First-principles data

RbNa5Hg2 (space group Immm) by r2SCAN => total magnetic moment 0.00 μB per formula unit
Ru2PtAl4 (space group I4/mmm, no. 139) by r2SCAN => total spin moment 0.00 μB/formula unit
ilmenite-type LiNbO3 (space group R-3) by HSE06+D3 => magnetic moment 0.00 μB/formula unit
Ag3RuBr7 (space group Cm, no. 8) by r2SCAN+rVV10 => net magnetic moment 2.00 μB per formula unit